Calculated properties

PtBr2 [Pnnm] | r²SCAN+D4 | magnetic moment: 0.0 Bohr magnetons per atom
AuSeCl [P21/m] | HSE06+D3 | magnetic moment: 0.0 Bohr magnetons per atom
Na2Ca3Sb4 [#2] | r²SCAN+rVV10 | magnetic moment: 0.0 Bohr magnetons per atom
Bi2SeS2 [#166] | r²SCAN+D4 | magnetic moment: 0.0 Bohr magnetons per atom
SrGaH5 [#62] | r²SCAN+rVV10 | magnetic moment: 0.0 Bohr magnetons per atom
NaRuF4 [#43] | DFT-r2SCAN | magnetic moment: 0.0 Bohr magnetons per atom
LiMg2Cd2P3 [#11] | DFT-PBEsol | magnetic moment: 0.0 Bohr magnetons per atom
Lu2InH [#119] | DFT-PBE | magnetic moment: 0.0 Bohr magnetons per atom